DFT results

According to PBEsol, harmonic, at constant volume, trigonal Cs8Hf4AsF21 [#156] has a harmonic Cv(298 K) from PBEsol of 765 J/(mol K).
At the PBEsol, harmonic, at constant volume level, orthorhombic RbAc2CuSeS3 [#63] (element: Cu) shows a harmonic Cv(298 K) from PBEsol of 190.4 J/(mol K).
At the PBEsol, harmonic, at constant volume level, Tm4IrHg3 [P4/mmm] (element: Ir) shows a harmonic Cv(298 K) from PBEsol of 196.8 J/(mol K).
At the PBEsol, harmonic, at constant volume level, B2 ScIr [Pm-3m] shows a harmonic Cv(298 K) from PBEsol of 46.4 J/(mol K).
At the PBEsol, harmonic, at constant volume level, hexagonal Ba2SrAg3P3 [#189] (element: Sr) shows a harmonic Cv(298 K) from PBEsol of 214.2 J/(mol K).
According to PBEsol, harmonic, at constant volume, rhombohedral CaPrCo2O6 [#155] has a harmonic Cv(298 K) from PBEsol of 204 J/(mol K).
According to PBEsol, harmonic, at constant volume, tetragonal KLi2BN2 [#139] has a harmonic Cv(298 K) from PBEsol of 108.6 J/(mol K).
At the PBEsol, harmonic, at constant volume level, tetragonal PtAu2 [#139] (element: Au) shows a harmonic Cv(298 K) from PBEsol of 73.2 J/(mol K).
According to PBEsol, harmonic, at constant volume, trigonal Li3ScSb2 [#164] (element: Sb) has a harmonic Cv(298 K) from PBEsol of 133.2 J/(mol K).
At the PBEsol, harmonic, at constant volume level, cubic Ra2Pt [#225] shows a harmonic Cv(298 K) from PBEsol of 74.4 J/(mol K).
According to PBEsol, harmonic, at constant volume, cubic Cs2HgZnF6 [#225] has a harmonic Cv(298 K) from PBEsol of 233 J/(mol K).
At the PBEsol, harmonic, at constant volume level, zinc-blende ZnS [#216] shows a harmonic Cv(298 K) from PBEsol of 45.0 J/(mol K). As measured, it has a heat capacity of 11 cal/(mol K) (sphalerite, 298 K).
According to PBEsol, harmonic, at constant volume, KPdH2 [P4/mmm] has a harmonic Cv(298 K) from PBEsol of 65.6 J/(mol K).
According to PBEsol, harmonic, at constant volume, rhombohedral praseodymium orthoaluminate (PrAlO3) has a harmonic Cv(298 K) from PBEsol of 93.0 J/(mol K).
According to PBEsol, harmonic, at constant volume, tetragonal bismuth copper selenium oxide (BiCuOSe) [#129] has a harmonic Cv(298 K) from PBEsol of 92.4 J/(mol K).
According to PBEsol, harmonic, at constant volume, monoclinic strontium metaborate (SrB2O4) [#5] has a harmonic Cv(298 K) from PBEsol of 106.4 J/(mol K).